* TiO2-OI in Pbca: r²SCANh magnetic moment 0.00 μB per formula unit
* Co3Sn2S2 in R-3m: DFT-PBEsol magnetic moment 1.00 μB per formula unit